Calculated properties

r²SCAN run on Mg2GeSe4 (I-42m, #121) finished: electronic permittivity by r2SCAN = 4.97
r²SCAN run on LiYS2 (R-3m, #166) finished: electronic permittivity by r2SCAN = 5.36
r²SCAN run on Be2Al2O5 (C222_1, #20) finished: electronic permittivity by r2SCAN = 3.00
r²SCAN run on AgHgCdInSe4 (I-4, #82) finished: electronic permittivity by r2SCAN = 9.27
r²SCAN run on Rb6AlSb3 (P2_1/m, #11) finished: electronic permittivity by r2SCAN = 6.10
r²SCAN run on FrAu (Fm-3m, #225) finished: electronic permittivity by r2SCAN = 4.08
r²SCAN run on barium digermanate (Cmce, #64) finished: electronic permittivity by r2SCAN = 3.77
r²SCAN run on pyrochlore-type scandium disilicate finished: electronic permittivity by r2SCAN = 4.11
r²SCAN run on BaGe2 (Pnma) finished: electronic permittivity by r2SCAN = 11.53
r²SCAN run on Ca5ZnO6 (C2/m, #12) finished: electronic permittivity by r2SCAN = 3.74